DFT results

GeO2 [I41/amd, no. 141] by DFT (r2SCAN) -> unit cell volume (12 atoms) 124.1 Å³
MnVN2 [C2/m] by DFT (r2SCAN) -> conventional cell volume 74.64 Å³, number of atoms in the cell 8
Ir4CuNi3 [Fmm2, no. 42] by MACE-MPA-0 (machine-learned potential) -> unit cell volume (Z = 4) 415.2 Å³
LiCo4PBi2 [P4/mmm, no. 123] by PET-OMat-S (machine-learned potential) -> unit cell volume 157.7 Å³, number of atoms in the cell 8
Ca2OsH6 [Fm-3m, no. 225] by DFT (PBEsol) -> conventional cell volume (36 atoms) 365.5 Å³
HfGe3 [Cmcm] by DFT (r2SCAN) -> cell volume (16 atoms) 288.3 Å³
Ba2Ru2ZnSb4 [P-1, no. 2] by DFT (r2SCAN) -> cell volume V 2032 Å³, number of formula units Z 8
Ni7B3 [P63mc, no. 186] by DFT (r2SCAN) -> unit-cell volume 178.6 Å³, number of formula units Z 2